Computed values

We ran r²SCAN on Fe3Ge [Pm-3m] and found that its unit cell volume is 49.18 Å³ and its number of formula units Z is 1. We ran MACE-MPA-0 (machine-learned potential) on CrRu2Zn2 [I4/mmm, tetragonal] and found that its volume of the unit cell is 135.8 Å³ and its number of atoms in the cell is 10.